DFT results

formula & symmetry & functional & result \\
\hline
ordered AgGaSe0.25S0.25Te1.5 & No. 6 & PET-MAD-S 1.6 (machine-learned potential) & cell volume 386.5 Å³; number of atoms in the cell 16 \\
ordered Mg0.5Zn0.5O & No. 156 & SevenNet-0 (machine-learned potential) & cell volume (4 atoms) 49.24 Å³; volume per atom 12.31 Å³ \\
ordered Si0.25Ge0.75O2 & No. 18 & DFT-PBEsol & cell volume 354.2 Å³; number of atoms in the cell 24; volume per atom 14.76 Å³ \\
Zn3SSe2 & No. 119 & DFT-PBEsol & cell volume (Z = 2) 255.7 Å³ \\
Lu5Ir2Si2Te4 & No. 6 & DFT-r2SCAN & cell volume (13 atoms) 329.3 Å³; volume per atom 25.33 Å³ \\
K2SBr3F3 & No. 42 & DFT-r2SCAN & cell volume 929.5 Å³; number of formula units Z 4 \\
CuAgSb2O4 & No. 1 & DFT-HSE06 & cell volume 136.7 Å³; number of atoms in the cell 8 \\
monoclinic indium orthotantalate & - & DFT-r2SCAN & cell volume (12 atoms) 145.9 Å³; volume per atom 12.16 Å³ \\
NiIn2 & I4/mcm & PET-OMat-S (machine-learned potential) & cell volume 228.4 Å³; number of formula units Z 4 \\
CuInSe2 (copper indium selenide) & No. 5 & rVV10 & cell volume 193.9 Å³; number of formula units Z 2 \\
ScNb2B4 & Immm & optB88-vdW & cell volume 151.0 Å³; number of atoms in the cell 14; volume per atom 10.79 Å³ \\
Hf2SnN4 & No. 227 & DFT-r2SCAN & cell volume (56 atoms) 742.0 Å³ \\